First-principles data

Q: What does r2SCAN+rVV10 give for AgTe6Tl3U2 [C2/m, #12]?
A: The enthalpy of formation is -0.6 eV atom⁻¹.